Calculated properties

At the r2SCAN meta-GGA level, briartite (Cu₂FeGeS₄) (at a temperature of 300 K) shows a median mean free path Λ of thermal energy carriers of 170 nm, a median group velocity of heat-carrying phonons of 2.7 km s⁻¹ and a τ_median of heat-conducting phonons of 59 ps.
According to r2SCAN meta-GGA, CuRu₂(P₂O₇)₂ in P-1 (at a temperature of 600 K) has a median mean free path Λ of thermal energy carriers of 6.6 nm, a median group velocity of heat-carrying phonons of 2.9 km s⁻¹ and a τ_median of heat-conducting phonons of 2.4 ps.
At the r2SCAN meta-GGA level, FeRuP4 in P2/m (at 300 K) shows a median mean free path Λ of thermal energy carriers of 60 nm, a median group velocity of heat-carrying phonons of 4.2 km s⁻¹ and a τ_median of heat-conducting phonons of 15 ps.
According to r2SCAN meta-GGA, BaNd₂In₂O₇ in P4₂/mnm (at a temperature of 300 K) has a median mean free path Λ of thermal energy carriers of 33 nm, a median group velocity of heat-carrying phonons of 2.6 km s⁻¹ and a τ_median of heat-conducting phonons of 13 ps.
At the r2SCAN meta-GGA level, Ba₂IrO₅ in Pnma (at a temperature of 300 K) shows a median mean free path Λ of thermal energy carriers of 13 nm, a median group velocity of heat-carrying phonons of 2.2 km s⁻¹ and a τ_median of heat-conducting phonons of 5.9 ps.
According to r2SCAN meta-GGA, ZnBeSi₂N₄ in I-4 (at a temperature of 300 K) has a median mean free path Λ of thermal energy carriers of 230 nm, a median group velocity of heat-carrying phonons of 5.0 km s⁻¹ and a τ_median of heat-conducting phonons of 40 ps.
At the r2SCAN meta-GGA level, InGa₂F₉ in P321 (at a temperature of 600 K) shows a median mean free path Λ of thermal energy carriers of 6.6 nm, a median group velocity of heat-carrying phonons of 2.6 km s⁻¹ and a τ_median of heat-conducting phonons of 2.4 ps.
According to r2SCAN meta-GGA, diamond cubic tin (at a temperature of 300 K) has a median mean free path Λ of thermal energy carriers of 520 nm, a median group velocity of heat-carrying phonons of 1.9 km s⁻¹ and a τ_median of heat-conducting phonons of 270 ps.
According to r2SCAN+U, delafossite cuprous ferrite (at a temperature of 300 K) has a median mean free path Λ of thermal energy carriers of 95 nm, a median group velocity of heat-carrying phonons of 3.8 km s⁻¹ and a τ_median of heat-conducting phonons of 24 ps.
At the r2SCAN meta-GGA level, LiCu2AsS4 in I-42m (at 300 K) shows a median mean free path Λ of thermal energy carriers of 100 nm, a median group velocity of heat-carrying phonons of 2.5 km s⁻¹ and a τ_median of heat-conducting phonons of 30 ps.
According to r2SCAN+rVV10, Ba2CaAl2P4 in C2/m (at 600 K) has a median mean free path Λ of thermal energy carriers of 13 nm, a median group velocity of heat-carrying phonons of 2.5 km s⁻¹ and a τ_median of heat-conducting phonons of 5.8 ps.
According to r2SCAN+rVV10, Sr3Bi2 in R-3 (at 600 K) has a median mean free path Λ of thermal energy carriers of 13 nm, a median group velocity of heat-carrying phonons of 1.6 km s⁻¹ and a τ_median of heat-conducting phonons of 6.9 ps.
According to r2SCAN meta-GGA, MgTiF6 in R-3 (at 300 K) has a median mean free path Λ of thermal energy carriers of 4.7 nm, a median group velocity of heat-carrying phonons of 2.5 km s⁻¹ and a τ_median of heat-conducting phonons of 2.0 ps.
At the r2SCAN+rVV10 level, RbTbSe₂ in R-3m (at a temperature of 300 K) shows a median mean free path Λ of thermal energy carriers of 18 nm, a median group velocity of heat-carrying phonons of 1.7 km s⁻¹ and a τ_median of heat-conducting phonons of 10 ps.
According to r2SCAN meta-GGA, Mg₂Ge₂As₃P in C2 (at a temperature of 600 K) has a median mean free path Λ of thermal energy carriers of 79 nm, a median group velocity of heat-carrying phonons of 2.6 km s⁻¹ and a τ_median of heat-conducting phonons of 27 ps.
At the r2SCAN meta-GGA level, Pr₃AsS₅Cl₂ in Cc (at a temperature of 600 K) shows a median mean free path Λ of thermal energy carriers of 12 nm, a median group velocity of heat-carrying phonons of 2.3 km s⁻¹ and a τ_median of heat-conducting phonons of 4.9 ps.